Ce2EuS2F4 (I4/mmm) by r²SCAN -> magnetic moment per formula unit 8.94 μB
CsKSc8Ti2B16O4 (P2/m) by r²SCAN+rVV10 -> magnetic moment per formula unit 0.00 μB
Sr3Bi2O (Cmcm) by r²SCAN+rVV10 -> magnetic moment per formula unit 0.00 μB
Mn3Ir (Pm-3m) by optB86b-vdW (remark: doubtful) -> magnetic moment per formula unit 1.33 μB